Computed values

tetragonal copper zinc germanium selenide (001)/hexagonal tungsten diselenide (0001) stack by r2SCAN+rVV10 with HSE06 band edges -> valence band offset of the film with respect to the substrate 0.350 eV, conduction band offset of the film with respect to the substrate -0.270 eV